DFT results

r2SCAN+D4 predicts that B₂PSb [R3m] (+3% uniaxial strain along [0001], other dimensions held) has a hole conductivity effective mass (directional harmonic mean) of 0.247 m0, an energy difference ΔE with respect to the unstrained lattice of 12.78 meV/atom and a σ (uniaxial, tension positive) of 9.104 GPa. SCAN predicts that Sn₂GeSiO₈ [Cmm2] has a hole conductivity effective mass (directional harmonic mean) of 1.557 m0. r2SCAN+D3(BJ) predicts that w-AlN (-3% uniaxial strain along [1-100]) has a hole conductivity effective mass (directional harmonic mean) of 0.980 m0. PBE gives Ba3MgS4 [Pm-3m] a hole conductivity effective mass (directional harmonic mean) of 0.485 m0, a G_Hill of 25.61 GPa, a VRH Young's modulus of 64.47 GPa, a max. Γ phonon freq. (computed cell) of 208.9 cm^-1, a polycrystalline Poisson's ratio ν (Hill average) of 0.259 and a speed of sound (longitudinal, polycrystalline) of 4.529 km/s.